Simulation summary

DFT-r2SCAN predicts that Ag2CdSiSe2S2 (C2, #5) has a formation energy of -0.50 eV per atom.
r2SCAN+rVV10 predicts that tetragonal TeO2(101) covered by tetragonal HgCdTe2(001) [zincblende (100)] has a work of separation of 0.354 J/m², a shortest distance across of 2.51 Å and an interface dipole of -0.106 eV.